mBJ run on ordered PbHf₀.₅Zr₀.₅O₃ (space group Imm2) finished: computed minimum direct energy gap = 3.037 eV
MS1 run on MgZn3Se3Te (space group P3m1), -0.5% biaxial strain in the (11-20) plane finished: computed minimum direct energy gap = 0.896 eV
BLYP+D3 run on Rb4H4TeS3 (space group Cm) finished: computed minimum direct energy gap = 1.163 eV
GAM run on CrSi₂ (space group Fddd), ε_biax = +2% in the (001) plane finished: computed minimum direct energy gap = 0.611 eV; vs experiment: unstrained CrSi2 (P6222): smallest direct gap = 0.67 eV (optical absorption)
GW (G0W0 from HSE06) run on TeSeO₆ (space group R3̄), ε_[0001] = +1.2%, uniaxial finished: computed minimum direct energy gap = 3.222 eV
DD-RSH-CAM run on InGa2P3 (space group I-4m2), +2.4% biaxial strain in the (001) plane, other dimensions held finished: computed minimum direct energy gap = 1.625 eV
HSE06 run on ordered Mg₀.₅Zn₀.₅S (space group P4̄m2) finished: computed minimum direct energy gap = 3.839 eV
evGW0@r2SCAN run on B2NP (space group P-4m2), -1.5% biaxial strain in the (110) plane finished: computed minimum direct energy gap = 2.284 eV
HSE06 run on V₃HfO₆ (space group R3̄), -2.4% (0001) biaxial strain, out-of-plane dimension fixed finished: computed minimum direct energy gap = 2.420 eV, average of the two in-plane principal stresses (tension taken as positive) = -9.545 GPa
PBEsol run on GaLuCl₆ (space group C2), fixed InGaCl₆ cell finished: computed minimum direct energy gap = 3.620 eV
r2SCAN run on AuK₂Cs₃Sb₂ (space group R3̄m), +2.4% (0001) biaxial strain, out-of-plane dimension fixed finished: computed minimum direct energy gap = 1.677 eV
SCAN+rVV10 run on ordered chalcopyrite SnZnP₂, +2% (001) biaxial strain, out-of-plane dimension fixed finished: computed minimum direct energy gap = 0.894 eV; vs experiment: unstrained SnZnP2 (chalcopyrite, I-42d): band gap = 1.45 eV